First-principles data

CoFeO(AsO₄) (space group C2/c) by r²SCAN+U → largest altermagnetic splitting 0.49 eV, mean altermagnetic splitting 0.070 eV, lead of the best altermagnetic order over the best other 16.7 meV per magnetic atom
NiCoF₄ (space group I4₁md) by r²SCAN+U → largest altermagnetic splitting 0.18 eV, mean altermagnetic splitting 0.032 eV, lead of the best altermagnetic order over the best other 5.7 meV per magnetic atom
Cs2ZnCo2Te4 (space group P42/nnm) by r²SCAN+rVV10 → largest altermagnetic splitting 0.46 eV, mean altermagnetic splitting 0.084 eV, lead of the best altermagnetic order over the best other 1.2 meV per magnetic atom
LiFeO2 (space group Pnnm) by DFT-r2SCAN → largest altermagnetic splitting 0.78 eV, mean altermagnetic splitting 0.164 eV, lead of the best altermagnetic order over the best other 112.7 meV per magnetic atom
NaVO₂ (space group Pnma) by r²SCAN+U → largest altermagnetic splitting 0.02 eV, mean altermagnetic splitting 0.003 eV, lead of the best altermagnetic order over the best other 7.1 meV per magnetic atom
KCoO₂ (space group I4̄2d) by DFT-r2SCAN → largest altermagnetic splitting 0.04 eV, lead of the best altermagnetic order over the best other 144.3 meV per magnetic atom
Mn₂I₃Cl (space group C2) by r²SCAN+U+rVV10 → largest altermagnetic splitting 0.40 eV, mean altermagnetic splitting 0.066 eV, lead of the best altermagnetic order over the best other 7.6 meV per magnetic atom
LiNbO3-type NiTiO₃ by DFT-r2SCAN → largest altermagnetic splitting 0.12 eV, lead of the best altermagnetic order over the best other 4.3 meV per magnetic atom
AgF₂ (space group P4₁2₁2) by DFT-r2SCAN → largest altermagnetic splitting 0.20 eV, mean altermagnetic splitting 0.063 eV, lead of the best altermagnetic order over the best other 4.2 meV per magnetic atom
Na₂FeO₂(OH) (space group Cc) by DFT-r2SCAN → largest altermagnetic splitting 0.16 eV, mean altermagnetic splitting 0.037 eV, lead of the best altermagnetic order over the best other 1.0 meV per magnetic atom
CoFe₃V₂O₁₀ (space group C2) by r²SCAN+U → largest altermagnetic splitting 0.43 eV, mean altermagnetic splitting 0.151 eV, lead of the best altermagnetic order over the best other 11.0 meV per magnetic atom
K₂TcCl₆ (space group P2₁/c) by r²SCAN+rVV10 → largest altermagnetic splitting 0.03 eV, mean altermagnetic splitting 0.003 eV, lead of the best altermagnetic order over the best other 0.1 meV per magnetic atom
CsFeOS (space group Ima2) by DFT-r2SCAN → largest altermagnetic splitting 0.23 eV, mean altermagnetic splitting 0.032 eV, lead of the best altermagnetic order over the best other 102.1 meV per magnetic atom
FeScO2(OH)2 (space group Cc) by r²SCAN+U → largest altermagnetic splitting 0.30 eV, mean altermagnetic splitting 0.051 eV, lead of the best altermagnetic order over the best other 7.8 meV per magnetic atom
SrCaMnSb₂ (space group Pna2₁) by DFT-r2SCAN → largest altermagnetic splitting 0.13 eV, mean altermagnetic splitting 0.016 eV, lead of the best altermagnetic order over the best other 10.6 meV per magnetic atom
LiMnO₂ (space group I4₁/a) by DFT-r2SCAN → largest altermagnetic splitting 0.38 eV, mean altermagnetic splitting 0.129 eV, lead of the best altermagnetic order over the best other 7.2 meV per magnetic atom